Y₄PTe₃ [No. 65] by r²SCAN+rVV10 -> spectral reflectance R(λ) at 450 nm 23 %, spectral reflectance R(λ) at 550 nm 24 %, spectral reflectance R(λ) at 633 nm 24 %, spectral reflectance R(λ) at 650 nm 27 %